DFT results

## Nd2NI3 [C2/m]
vdW-DF-cx results
remark: 4f moments left out
magnetic moment per formula unit: 0.00 μB

## Ta3TiMn8In4 [Pm-3m]
rMS-RPBEl results
remark: doubtful; another spin order may be lower
magnetic moment: 18.03 μB per formula unit

## CsAlMnO4 [Imm2]
PBE+U results
remark: another spin order may be lower
magnetic moment per formula unit: 3.00 μB

## NaLiCd2Al2F12 [P321]
r2SCAN+rVV10 results
net magnetic moment: 0.00 μB/formula unit

## rutile vanadium dioxide [P4_2/mnm]
PBEsol+U results
net moment per formula unit: 1.00 μB

## Ru3Ir2Co7 [P3m1]
DFT-r2SCAN results
remark: doubtful: two programs disagree under PBEsol; another spin order may be lower
magnetic moment: 13.88 μB per formula unit

## Zr4RhSi [Cmmm]
DFT-r2SCAN results
magnetic moment: 0.00 μB/formula unit

## Fe3Zn4 [C2/m]
revPBE results
remark: another spin order may be lower
magnetic moment per formula unit: 6.49 μB

## Rb2Pb2O3 [I2_13]
DFT-r2SCAN results
magnetic moment per formula unit: 0.00 μB

## chromium(II) oxide [P4_2/mmc]
DFT-PBEsol results
remark: not the ground state
total spin moment per formula unit: 3.09 μB

## PrSn [Pm-3m]
DFT-PBE results
remark: 4f moments left out
magnetic moment: 0.00 μB/formula unit

## SbMnO3 [I4mm]
r2SCAN+rVV10 results
total magnetic moment: 0.00 μB/formula unit